Simulation summary

DFT-r2SCAN run on Nb3C2P (space group P63/mmc) (remark: metallic, and in good metals electrons carry most of the heat) finished: κ_e at 300 K (Wiedemann–Franz, PBEsol) = 12 W m⁻¹ K⁻¹, ratio of bulk to shear moduli (K/G) = 1.67, longitudinal wave speed c_L = 8.00 km/s, shear-wave speed c_s = 4.61 km/s, average elastic wave velocity v_m = 5.12 km/s, Debye temperature = 653 K, minimum lattice contribution to the thermal conductivity = 1.8 W m⁻¹ K⁻¹